With DFT (r2SCAN), we obtain for Li2Ag2O3 (I-4m2) (bands: r2scan) a frontier d-band width of 1.54 eV, a dominant hopping parameter t for the frontier d bands of 0.165 eV, a dimensionality of the strong-hopping network of 2 and an on-site energy spread within the frontier d manifold of 0.00 eV.